First-principles data

At the PBEsol level, Au₂Cs₂N₃PZr₂ (#42) shows a cell volume V of 1050 Å³ and a number of formula units Z of 4.
At the LDA level, NaCl-type HNa shows a cell volume V (8 atoms) of 103.3 Å³.